When Li4CrO5 (space group C2/c) is calculated with DFT (r2SCAN), the conventional cell volume (40 atoms) is 376.0 Å³.
When Ge₂Mo₂N₅ (space group No. 160) is calculated with DFT (r2SCAN), the conventional cell volume (hexagonal axes, 27 atoms) is 301.9 Å³ and the volume per atom is 11.18 Å³.
We ran DFT (r2SCAN) on K₄Cu₄SeS₃ (space group No. 44) and found that its conventional cell volume (24 atoms) is 531.2 Å³.
When NiCu3Ag2 (space group P-3m1) is calculated with DFT (r2SCAN), the conventional cell volume (Z = 1) is 80.10 Å³.
When WMo₂N₃ (space group No. 123) is calculated with DFT (r2SCAN), the conventional cell volume (Z = 1) is 68.70 Å³.
When Ga2Te3 (space group P42/mnm) is calculated with r2SCAN+rVV10, the conventional cell volume (20 atoms) is 637.4 Å³.
We ran SevenNet-l3i5 (machine-learned potential) on C40 VSi2 (space group P6222) and found that its conventional cell volume is 115.0 Å³, its number of formula units Z is 3 and its volume per atom is 12.78 Å³.
We ran AM05 on Sr₂ZrSnO₆ (space group No. 87) and found that its conventional cell volume (20 atoms) is 271.6 Å³ and its volume per atom is 13.58 Å³.
We ran DFT-PBEsol on GaAlNP (space group No. 156) and found that its conventional cell volume is 121.2 Å³, its number of formula units Z is 2 and its volume per atom is 15.15 Å³.
We ran HSE06+D3 on BiSBr (space group No. 59) and found that its conventional cell volume (Z = 2) is 174.4 Å³.
We ran DFT-PBE on Sm₂Mn₃Sb₄S₁₂ (space group No. 12) and found that its conventional cell volume is 933.2 Å³, its number of atoms in the cell is 42 and its volume per atom is 22.22 Å³.
We ran DFT-PBEsol on Ti6N (space group Cmmm) and found that its conventional cell volume (14 atoms) is 205.4 Å³.
When fluorite-type SiO2 (space group Fm-3m) is calculated with BKS (force field), the conventional cell volume is 82.17 Å³ and the number of atoms in the cell is 12.
We ran DFT-PBEsol on Lu₂GaAlO₆ (space group No. 8) and found that its conventional cell volume is 233.2 Å³, its number of formula units Z is 2 and its volume per atom is 11.66 Å³.
When Mg₆InSn (space group No. 187) is calculated with r2SCAN+D3(BJ), the conventional cell volume is 172.2 Å³, the number of formula units Z is 1 and the volume per atom is 21.53 Å³.
We ran DFT-PBEsol on InGaTe₃ (space group No. 194) and found that its conventional cell volume is 314.4 Å³, its number of atoms in the cell is 10 and its volume per atom is 31.44 Å³.